DFT results

We ran LAK on NaCl-type cerium mononitride and found that its density of states N(E) averaged over approximately E_F ± 0.2 eV is 1.228 states/eV per atom and its Fermi velocity averaged over the Fermi surface is 2.110 10⁵ m/s.
When aluminium arsenide (AlAs) is calculated with vdW-DF-cx, the elastic modulus C33 is 107 GPa, the elastic modulus C44 is 52.6 GPa and the elastic modulus C66 is 52.6 GPa. Measurements on AlAs (F-43m) find a C44 of 57.2 GPa (zinc blende, 300 K).
We ran DFT (r2SCAN) on a (001)-oriented Co4MnW3B4 surface (space group Pm, no. 6) and found that its surface energy is 3.08 J m-2.
When Mg6VO8 (space group Fm-3m) is calculated with r²SCAN+U, the net magnetic moment μ is 0.07 μ_B/atom.